r2SCAN+rVV10 run on tetragonal ZrO2(001) on top of Si3Ge(110) [diamond structure (100)] finished: work of separation per unit area = 0.880 J m-2, minimum atom–atom distance between film and substrate = 1.72 Å, interface dipole = -0.491 eV
r2SCAN+rVV10 run on hexagonal CdSe(10-10) on top of Ba2ZrO4(001) finished: work of separation per unit area = 0.68 J m-2, minimum atom–atom distance between film and substrate = 2.19 Å, interface dipole = 2.63 eV
r2SCAN+rVV10 run on hexagonal ZnS(10-10) [4H polytype] on top of BaSrTi2O6(110) [perovskite (100)] finished: work of separation per unit area = 0.87 J m-2, minimum atom–atom distance between film and substrate = 1.90 Å, interface dipole = 2.16 eV
r2SCAN+rVV10 run on P21/c La2Si2O7(011) on P4mm BaTiO3(110) finished: work of separation per unit area = 1.13 J m-2, minimum atom–atom distance between film and substrate = 2.10 Å, interface dipole = -0.712 eV
r2SCAN+rVV10 run on Hf(10-11) on top of AlSb(110) (remark: this method failed a lab check: work of separation) finished: work of separation per unit area = 2.30 J m-2
r2SCAN+rVV10 run on Y2C(10-14) on top of ZnAs(100) (remark: this method failed a lab check: work of separation) finished: work of separation per unit area = 2.30 J m-2
r2SCAN+rVV10 run on I41/amd Sn(110) on Pm-3m SmRh(111) finished: work of separation per unit area = 2.95 J m-2, minimum atom–atom distance between film and substrate = 2.62 Å, contact potential V_c = 0.679 eV
r2SCAN+rVV10 run on P-3m1 TiTe2(0001) on I222 Ag2BaSnSe4(001) (remark: this method failed a lab check: work of separation) finished: work of separation per unit area = 0.261 J m-2
r2SCAN+rVV10 run on BaO(100) on top of Th3N4(0001) finished: work of separation per unit area = 0.793 J m-2, minimum atom–atom distance between film and substrate = 2.24 Å, interface dipole = -2.03 eV
r2SCAN+rVV10 run on I41/a CaZnF4(001) on I41/a SrZnF4(001) finished: work of separation per unit area = 1.38 J m-2, minimum atom–atom distance between film and substrate = 2.35 Å, interface dipole = 0.223 eV
r2SCAN+rVV10 run on Fm-3m PbS(110) on R3m GeTe(11-20) finished: work of separation per unit area = 0.918 J m-2, minimum atom–atom distance between film and substrate = 2.47 Å, interface dipole = -0.746 eV
r2SCAN+rVV10 run on KErS2(0001) on top of BaS(100) finished: work of separation per unit area = 0.20 J m-2, minimum atom–atom distance between film and substrate = 3.09 Å, interface dipole = -0.47 eV
r2SCAN+rVV10 run on Ag(001)/MgSiN2(100) (remark: this method failed its lab check) finished: interface separation energy = 1.34 J m-2, interfacial work of adhesion (bounded above by 2γ of the metal) = 1.34 J m-2, wetting angle θ = 88 deg
r2SCAN+rVV10 run on Fm-3m KH(100) on C2221 BaNb2O6(021) finished: work of separation per unit area = 0.390 J m-2, minimum atom–atom distance between film and substrate = 2.60 Å, interface dipole = -0.518 eV
r2SCAN+rVV10 run on tetragonal GeO2(110) on top of AlInP2(100) [zincblende (110)] finished: work of separation per unit area = 1.09 J m-2, minimum atom–atom distance between film and substrate = 1.72 Å, interface dipole = 1.27 eV
r2SCAN+rVV10 run on Fm-3m ScSe(100) on P-6m2 WN(10-10) finished: work of separation per unit area = 2.20 J m-2, minimum atom–atom distance between film and substrate = 2.05 Å, contact potential V_c = -2.01 eV
r2SCAN+rVV10 run on Ga(001) on top of Ca3Ti2O7(100) (remark: this method failed a lab check: work of separation) finished: work of separation per unit area = 0.90 J m-2
r2SCAN+rVV10 run on Bi(0001)/rutile-type TiO2(101) (remark: this method failed a lab check: a work of adhesion's change between two substrates) finished: interface separation energy = 0.33 J m-2, interfacial work of adhesion (bounded above by 2γ of the metal) = 0.33 J m-2, wetting angle θ = 86 deg
r2SCAN+rVV10 run on Pnma GdAlO3(100) on Pm-3m BaSnO3(110) finished: work of separation per unit area = 2.02 J m-2, minimum atom–atom distance between film and substrate = 1.84 Å, interface dipole = 0.578 eV
r2SCAN+rVV10 run on Pt(110) on top of Dy2O2Te(103) (remark: this method failed a lab check: work of separation) finished: work of separation per unit area = 2.21 J m-2
r2SCAN+rVV10 run on NdGa2(10-12) on top of RbCaF3(100) (remark: this method failed a lab check: work of separation) finished: work of separation per unit area = 1.13 J m-2
r2SCAN+rVV10 run on Ca4As2O(101) on top of rhombohedral Al2O3(0001) finished: work of separation per unit area = 2.12 J m-2, minimum atom–atom distance between film and substrate = 2.32 Å, interface dipole = -0.524 eV
r2SCAN+rVV10 run on Pd4Se(001) on top of SiC(110) (F-43m) (remark: this method failed a lab check: work of separation) finished: work of separation per unit area = 3.46 J m-2
r2SCAN+rVV10 run on GaP(110) on top of CuGaS2(110) finished: work of separation per unit interface area = 1.69 J m-2, d_min across the interface = 2.22 Å, interface dipole = -0.11 eV